r2SCAN+SOC predicts that SnMoHf (I4mm, tetragonal) has a volume of the conventional unit cell (Z = 2) of 115.0 Å³. HSE06+D3(BJ) gives SiBiSe3 (P-31m) a volume of the conventional unit cell of 258.3 Å³, a number of atoms in the cell of 10 and a volume per atom of 25.83 Å³. r2SCAN+U gives TiF₂ (P4₂/mnm, tetragonal) a volume of the conventional unit cell of 80.22 Å³ and a number of formula units Z of 2. DFT-PBEsol gives ScLaCdO₄ (I4mm, tetragonal) a volume of the conventional unit cell (Z = 2) of 198.7 Å³. PET-OMAD-S+D3(BJ) (machine-learned potential) gives marcasite FeS2 (Pnnm) a volume of the conventional unit cell of 75.94 Å³ and a number of formula units Z of 2. DFT-r2SCAN predicts that ScY₃C₂S₂ (P3m1, trigonal) has a volume of the conventional unit cell (Z = 1) of 145.9 Å³ and a volume per atom of 18.24 Å³. PET-OMat-S (machine-learned potential) predicts that Sn₂Se₃ (C2/c, monoclinic) has a volume of the conventional unit cell (20 atoms) of 583.1 Å³ and a volume per atom of 29.16 Å³. DFT-PBEsol predicts that Ba2Zn (I4/mmm) has a volume of the conventional unit cell (6 atoms) of 241.0 Å³. DFT-r2SCAN gives Sn₁₆In₁₆O₅₅Se (Cmm2, orthorhombic) a volume of the conventional unit cell (176 atoms) of 2191 Å³ and a volume per atom of 12.45 Å³. PET-OMat-S (machine-learned potential) predicts that AgCu₂ (P4/nmm, tetragonal) has a volume of the conventional unit cell (Z = 2) of 86.59 Å³. DFT-PBEsol gives CaMg₃ (Pm3̄m, cubic) a volume of the conventional unit cell of 105.7 Å³, a number of formula units Z of 1 and a volume per atom of 26.41 Å³. DFT-r2SCAN gives Y3O4 (C2/c) a volume of the conventional unit cell of 1800 Å³ and a number of formula units Z of 16. DFT-r2SCAN gives RbKOsO2F4 (Cm) a volume of the conventional unit cell of 280.6 Å³ and a number of atoms in the cell of 18. PET-OMAD-S (machine-learned potential) predicts that Sn₁₂Cu₂LaSr (I4/mmm, tetragonal) has a volume of the conventional unit cell of 860.9 Å³, a number of atoms in the cell of 32 and a volume per atom of 26.90 Å³. PET-MAD-S 1.6 (machine-learned potential) gives hexagonal diamond Sn (P6₃/mmc, hexagonal) a volume of the conventional unit cell of 142.1 Å³, a number of atoms in the cell of 4 and a volume per atom of 35.54 Å³. DFT-PBEsol predicts that LuYO₃ (P3m1, trigonal) has a volume of the conventional unit cell of 64.54 Å³ and a number of atoms in the cell of 5. DFT-PBEsol predicts that GaPd₂Mn (Fm3̄m, cubic) has a volume of the conventional unit cell (Z = 4) of 226.5 Å³. DFT-r2SCAN gives MoZr₄C₅ (R3̄m, rhombohedral) a volume of the conventional unit cell (hexagonal axes, 30 atoms) of 372.9 Å³. DFT-PBEsol predicts that HgCdS₂ (R3m, rhombohedral) has a volume of the conventional unit cell (hexagonal axes, 24 atoms) of 600.8 Å³. DFT-r2SCAN predicts that tetragonal NbSrO₃ has a volume of the conventional unit cell (Z = 4) of 262.0 Å³. DFT-r2SCAN gives RuV₂Nb (P4/mmm, tetragonal) a volume of the conventional unit cell (Z = 1) of 57.24 Å³ and a volume per atom of 14.31 Å³. DFT-r2SCAN predicts that HfCaAsP (R3m, rhombohedral) has a volume of the conventional unit cell (hexagonal axes) of 261.8 Å³, a number of formula units Z of 3 and a volume per atom of 21.82 Å³. DFT-r2SCAN gives CuCrVO5 (C2/c) a volume of the conventional unit cell (32 atoms) of 364.2 Å³ and a volume per atom of 11.38 Å³. DFT-PBE predicts that AlTi₃Si (Pm3̄m, cubic) has a volume of the conventional unit cell (5 atoms) of 97.12 Å³. SevenNet-l3i5 (machine-learned potential) gives Cu₂Li₂NCl (Immm, orthorhombic) a volume of the conventional unit cell (Z = 4) of 384.1 Å³ and a volume per atom of 16.00 Å³. r2SCAN+U predicts that CoEu₂BaO₅ (Immm, orthorhombic) has a volume of the conventional unit cell of 258.1 Å³ and a number of atoms in the cell of 18. SevenNet-l3i5 (machine-learned potential) gives Sr2ZnN2 (Fmmm) a volume of the conventional unit cell of 388.7 Å³, a number of atoms in the cell of 20 and a volume per atom of 19.43 Å³. DFT-r2SCAN gives IrNa₂TeO₆ (R3, rhombohedral) a volume of the conventional unit cell (hexagonal axes) of 380.4 Å³ and a number of formula units Z of 3. DFT-PBEsol predicts that Rb2LaScS4 (P2/m) has a volume of the conventional unit cell (8 atoms) of 213.5 Å³. r2SCAN+rVV10 predicts that Mg₄Te₃Se (I4̄2m, tetragonal) has a volume of the conventional unit cell of 502.2 Å³, a number of formula units Z of 2 and a volume per atom of 31.39 Å³. DFT-PBEsol predicts that La₆Ba₂Te₅S₃ (Imm2, orthorhombic) has a volume of the conventional unit cell of 1005 Å³, a number of formula units Z of 2 and a volume per atom of 31.39 Å³. DFT (LDA) predicts that Zr₃Mg (P6₃/mmc, hexagonal) has a volume of the conventional unit cell of 167.0 Å³, a number of atoms in the cell of 8 and a volume per atom of 20.87 Å³.